Within r2SCAN+rVV10, AlNi2 in P-3m1 is found to have a unit cell volume (6 atoms) of 66.76 Å³ and a volume per atom of 11.13 Å³.

Within DFT (LDA), Se (elemental selenium) in P3_121 is found to have a unit cell volume (3 atoms) of 69.21 Å³.

BaY4Ca in P4/mmm was studied in SCAN+rVV10, where its unit cell volume equals 225.5 Å³ and its number of atoms in the cell equals 6.

Nb12O19Rb4 in I4/mmm was studied in DFT-r2SCAN, where its unit cell volume (Z = 2) equals 968.1 Å³.

Within OFR2, Ni6SiTi in P4/mmm is found to have a unit cell volume (Z = 1) of 86.64 Å³ and a volume per atom of 10.83 Å³.

Within SevenNet-l3i5 (machine-learned potential), Hf3O8Si in P2/m is found to have a unit cell volume (Z = 1) of 138.2 Å³.

Within DFT-PBEsol, B2 RuZr in Pm-3m is found to have a unit cell volume (Z = 1) of 33.77 Å³.

Nd2O2S (neodymium oxysulphide) in P-3m1 was studied in SevenNet-0 (machine-learned potential), where its unit cell volume (Z = 1) equals 94.10 Å³.